First-principles data

| formula | space group | system | theory | remark | result | measured |
|---|---|---|---|---|---|---|
| ordered Hf<sub>0.5</sub>Ti<sub>0.5</sub>SnSe<sub>4</sub> | P-1 | - | rVV10 | - | mean atomic volume 26 Å³/atom | - |
| ZnV<sub>3</sub>O<sub>8</sub> (zinc vanadium oxide) | Cm | - | r²SCAN+U | - | width of the fully spin-polarized energy window below the VBM 0.62 eV; opposite-spin conduction band edge above the CBM 0.19 eV | - |
| Rb3NaBe2F8 | P-3m1 | electrons | HSE06 + spin-orbit coupling | - | (S²σ/τ)_max at room temperature 3.0 ×10¹⁰ W/(m K² s); (S²σ/τ)_max at T = 600 K 8.4 ×10¹⁰ W/(m K² s); (S²σ/τ)_max at T = 900 K 16 ×10¹⁰ W/(m K² s) | - |
| intermetallic ZrRhZn | P-62m | - | r2SCAN | - | magnitude of e²qQ/h at the Zn site 7.47 MHz; highest ν<sub>NQR</sub>(Zn) 2.24 MHz | - |
| Cs<sub>2</sub>AgLaI<sub>6</sub> (cesium silver lanthanum iodide) | P-3m1 | - | r²SCAN+rVV10 shifted to the HSE06 gap | - | refractive index extrapolated to infinite wavelength 2.01; ε<sub>inf</sub> 4.03; RI at 589 nm 2.09; long-wavelength Δn 0.004; 589 nm birefringence 0.014; Abbe value 16 | - |
| Ni3Pt4Sb | I4/mmm | - | r2SCAN | - | heat of formation -0.1 eV/atom | - |
| intermetallic WCrPt<sub>14</sub> | P4/mmm | - | r2SCAN | - | mean atomic volume 15 Å³/atom | - |
| TiNi2 | Fd-3m | -0.8% uniaxial strain along [001] | EAM (force field) | without LO-TO splitting | highest optical phonon frequency at Γ 406 cm^-1 | - |
| C<sub>15</sub>H<sub>8</sub>F<sub>3</sub>NO<sub>2</sub> | Cc | - | r²SCAN+rVV10 | - | m<sub>h</sub>* along b 2.2 m0; hole effective mass along the c axis 2.7 m0 | - |
| TaBaNO<sub>2</sub> | P4/mmm | - | HSE06@PBE | - | calculated minimum direct band gap 1.669 eV | - |
| intermetallic V<sub>3</sub>Cr<sub>2</sub>Ga<sub>3</sub> | Imm2 | - | r²SCAN + spin-orbit coupling | - | magnetic hardness parameter 1.91; theoretical limit of the magnetic energy product (BH)_max 12 kJ/m³; spin magnetization 0.24 T | - |
| Ga4Al3InAs6Sb2 | Cm | - | HSE06 | - | a-axis lattice constant 14.32 Å; unit cell dimension b 8.272 Å; length of lattice vector c 8.270 Å; ρ<sub>calc</sub> 4.841 g cm⁻³; mean NN distance 2.505 Å; angle between the a and c axes of the conventional cell 125.2 ° | - |
| Sc<sub>2</sub>TiMnSi<sub>2</sub> (scandium titanium manganese silicide) | P-4m2 | - | r2SCAN | - | ε″ (interband, 3 eV) 13; ε″ (interband, 5 eV) 7.7 | - |
| GdCeH<sub>2</sub>Cl<sub>4</sub> | P-6m2 | - | r²SCAN+rVV10 shifted to the HSE06 gap | - | ordinary refractive index at 589 nm 1.87; RI at 589 nm (along c) 1.76 | - |
| tetragonal silver indium diselenide | - | -4.5% uniaxial strain along [110] | r2SCAN | - | calculated minimum direct band gap 0.425 eV | unstrained AgInSe2 (I-42d): band gap 1.18 eV |
| Ta<sub>2</sub>RuV<sub>2</sub>N<sub>5</sub> (tantalum ruthenium vanadium nitride) | P3m1 | - | HSE06 | - | heat of formation -0.7 eV/atom | - |
| Ti6WIr5 | Cmmm | - | PBEsol | - | heat of formation -0.8 eV/atom | - |
| Cs<sub>4</sub>InCl<sub>5</sub> (cesium indium chloride) | I4 | - | r²SCAN+rVV10 | - | effective hole mass parallel to the ab plane 29 m0; hole effective mass along the c axis 0.70 m0 | - |
| Sc<sub>2</sub>La<sub>2</sub>Si<sub>2</sub>O | I4/mmm | - | r2SCAN | - | average Bader charge of La 1.28 e; average Bader charge of Sc 1.58 e; average Bader charge of Si -2.12 e; average Bader charge of O -1.48 e | - |
| CuMgVO<sub>4</sub> (copper magnesium vanadium oxide) | Cmcm | - | r²SCAN + spin-orbit coupling | - | VB spin splitting 0.00 meV; valence-band spin-splitting strength α<sub>v</sub> 0.00 eV Å; conduction band spin-splitting energy 0.00 meV; linear spin-splitting coefficient of the conduction band 0.00 eV Å | - |
| AlCuP<sub>2</sub>Se<sub>6</sub> | R3 | Cl incorporated on the Se sublattice (Cl<sub>Se</sub>), site 9b at 0.01 0.35 0.15 | HSE06 | further charges may be stable | (−1/+1) CTL above the VBM 0.97 eV; (−1/+1) CTL below the CBM 1.29 eV | - |
| Pb<sub>3</sub>SnS<sub>4</sub> (lead tin sulfide) | R-3m | at 8 GPa | SG4 | - | lowest zone-center optical phonon frequency (negative if imaginary) 52.59 cm^-1 | - |
| HoGa2 | P6/mmm | - | r2SCAN | - | average Bader charge of Ho 1.55 e; average Bader charge of Ga -0.78 e | - |
| ordered Mo<sub>0.5</sub>W<sub>0.5</sub>TiSiGe<sub>3</sub> | C2 | - | HSE06 | - | D(E) averaged from about 0.4 eV below to about 0.4 eV above E<sub>F</sub> 0.273 states/eV per atom; G<sub>H</sub> 110.1 GPa; aggregate Young's modulus Y (VRH) 268.2 GPa; max. Γ phonon freq. (computed cell) 377.7 cm^-1; ΔH<sub>mix</sub> relative to WTiSiGe<sub>3</sub> (C2) and MoTiSiGe<sub>3</sub> (C2) -0.187 meV atom⁻¹; Poisson's ratio ν<sub>H</sub> in the Hill approximation 0.217 | - |